Formula; Space group; Method; Result
TiNbRhIr; I-4m2, No. 119; r2SCAN meta-GGA; "distance to the convex hull 93 meV per atom; cohesive energy (E_coh) 6.58 eV/atom; electronic density of states at the Fermi level N(EF) 0.91 per eV per atom; Sommerfeld parameter γ from the bare DOS at EF 8.56 mJ/(mol K²); crystal density 11.78 g/cm3; ΔHf (incl. SOC) -0.657 eV/atom"
La3Mg4; I4/mmm; r2SCAN meta-GGA; "distance to the convex hull 82 meV per atom; cohesive energy (E_coh) 2.72 eV/atom; electronic density of states at the Fermi level N(EF) 0.94 per eV per atom; Sommerfeld parameter γ from the bare DOS at EF 15.54 mJ/(mol K²); crystal density 4.15 g/cm3"
CrB-type ThCo; -; r2SCAN meta-GGA; "distance to the convex hull 0.0 meV per atom; cohesive energy (E_coh) 5.50 eV/atom; electronic density of states at the Fermi level N(EF) 0.65 per eV per atom; Sommerfeld parameter γ from the bare DOS at EF 3.06 mJ/(mol K²); crystal density 11.83 g/cm3; ΔHf (incl. SOC) -0.195 eV/atom"
WMoPd4; P4/mmm, No. 123; r2SCAN meta-GGA; "distance to the convex hull 31 meV per atom; cohesive energy (E_coh) 5.05 eV/atom; electronic density of states at the Fermi level N(EF) 0.76 per eV per atom; Sommerfeld parameter γ from the bare DOS at EF 10.80 mJ/(mol K²); crystal density 13.03 g/cm3; ΔHf (incl. SOC) -0.043 eV/atom"
Mo3Mn8Si8; Pnma, No. 62; r2SCAN meta-GGA; "distance to the convex hull 0.0 meV per atom; cohesive energy (E_coh) 4.62 eV/atom; electronic density of states at the Fermi level N(EF) 0.36 per eV per atom; Sommerfeld parameter γ from the bare DOS at EF 16.1 mJ/(mol K²); crystal density 6.44 g/cm3"
Sr2Rh3As2; C2/m, No. 12; r2SCAN meta-GGA; "distance to the convex hull 123 meV per atom; cohesive energy (E_coh) 4.40 eV/atom; electronic density of states at the Fermi level N(EF) 0.47 per eV per atom; Sommerfeld parameter γ from the bare DOS at EF 7.77 mJ/(mol K²); crystal density 7.22 g/cm3"
Sr2InPbP; P21/m, No. 11; r2SCAN+rVV10; "distance to the convex hull 52 meV per atom; cohesive energy (E_coh) 3.47 eV/atom; electronic density of states at the Fermi level N(EF) 0.03 per eV per atom; Sommerfeld parameter γ from the bare DOS at EF 0.40 mJ/(mol K²); crystal density 5.39 g/cm3; ΔHf (incl. SOC) -0.840 eV/atom"
Ni4Pd2Pt; Cmmm, No. 65; r2SCAN meta-GGA; "distance to the convex hull 81 meV per atom; cohesive energy (E_coh) 4.62 eV/atom; electronic density of states at the Fermi level N(EF) 0.86 per eV per atom; Sommerfeld parameter γ from the bare DOS at EF 14.14 mJ/(mol K²); crystal density 11.89 g/cm3; ΔHf (incl. SOC) 0.024 eV/atom"
Ca2Sc2Si2O; I4/mmm; r2SCAN meta-GGA; "distance to the convex hull 0.0 meV per atom; cohesive energy (E_coh) 4.98 eV/atom; electronic density of states at the Fermi level N(EF) 0.09 per eV per atom; Sommerfeld parameter γ from the bare DOS at EF 1.54 mJ/(mol K²); crystal density 2.81 g/cm3"
Zn4In2Ga5; P-1, No. 2; r2SCAN meta-GGA; "distance to the convex hull 72 meV per atom; cohesive energy (E_coh) 2.19 eV/atom; electronic density of states at the Fermi level N(EF) 0.32 per eV per atom; Sommerfeld parameter γ from the bare DOS at EF 8.2 mJ/(mol K²); crystal density 6.74 g/cm3"
MgPdIn4; I4/mcm, No. 140; r2SCAN meta-GGA; "distance to the convex hull 0.0 meV per atom; cohesive energy (E_coh) 2.87 eV/atom; electronic density of states at the Fermi level N(EF) 0.40 per eV per atom; Sommerfeld parameter γ from the bare DOS at EF 5.70 mJ/(mol K²); crystal density 7.34 g/cm3"
Ni3CdN; Pm-3m; r2SCAN meta-GGA; "distance to the convex hull 0.0 meV per atom; cohesive energy (E_coh) 4.06 eV/atom; electronic density of states at the Fermi level N(EF) 0.50 per eV per atom; Sommerfeld parameter γ from the bare DOS at EF 5.90 mJ/(mol K²); crystal density 9.04 g/cm3"
SrCaN; P21/m, No. 11; r2SCAN+rVV10; "distance to the convex hull 10 meV per atom; cohesive energy (E_coh) 3.80 eV/atom; electronic density of states at the Fermi level N(EF) 0.27 per eV per atom; Sommerfeld parameter γ from the bare DOS at EF 1.92 mJ/(mol K²); crystal density 2.95 g/cm3"
BiNpF; C2/m, No. 12; r2SCAN meta-GGA; "distance to the convex hull 169 meV per atom; cohesive energy (E_coh) 4.54 eV/atom; electronic density of states at the Fermi level N(EF) 0.03 per eV per atom; Sommerfeld parameter γ from the bare DOS at EF 0.24 mJ/(mol K²); crystal density 10.21 g/cm3; ΔHf (incl. SOC) -1.942 eV/atom"
Ca4PdSn; C2/c, No. 15; r2SCAN meta-GGA; "distance to the convex hull 78 meV per atom; cohesive energy (E_coh) 3.19 eV/atom; electronic density of states at the Fermi level N(EF) 0.51 per eV per atom; Sommerfeld parameter γ from the bare DOS at EF 7.20 mJ/(mol K²); crystal density 3.46 g/cm3; ΔHf (incl. SOC) -0.575 eV/atom"
Pt5Zn2Sn; Pbam, No. 55; r2SCAN meta-GGA; "distance to the convex hull 18 meV per atom; cohesive energy (E_coh) 4.82 eV/atom; electronic density of states at the Fermi level N(EF) 0.18 per eV per atom; Sommerfeld parameter γ from the bare DOS at EF 3.36 mJ/(mol K²); crystal density 16.48 g/cm3; ΔHf (incl. SOC) -0.456 eV/atom"